DFT results

[r2SCAN + SOC] Ni2IrPt3 in Cmmm: spin magnetisation = 0.37 T
[r2SCAN + SOC] Mn₂FeAuN in P4/mmm, no. 123: spin magnetisation = 1.83 T
[r2SCAN + SOC] CaYNiS₃ in Cmcm, no. 63: spin magnetisation = 0.10 T
[r2SCAN + SOC] Ni₁₂InSn₃ in P4/mmm, no. 123: spin magnetisation = 0.09 T
[r2SCAN + SOC] YNi₄Au in F4̄3m, no. 216: spin magnetisation = 0.19 T
[r2SCAN + SOC] YCoRh2B in P4/mmm: spin magnetisation = 0.17 T
[r2SCAN + SOC] Gd₂(C₃H₂O₆)₃·6H₂O in R32, no. 155: spin magnetisation = 0.30 T
[r2SCAN + SOC] La₂Mg₄CoRh in Amm2, no. 38: spin magnetisation = 0.09 T
[r2SCAN + SOC] Co₄Al₃Si in P4/mmm, no. 123: spin magnetisation = 0.21 T
[r2SCAN + SOC] NbNi₅Pt₂ in Pbam, no. 55: spin magnetisation = 0.25 T
[r2SCAN + SOC] Ni in P6₃/mmc, no. 194: spin magnetisation = 0.77 T [experimental value: Ni (Fm-3m): saturation magnetisation 0.609 T (300 K)]
[r2SCAN + SOC] HfTaFe in I4mm, no. 107: spin magnetisation = 0.20 T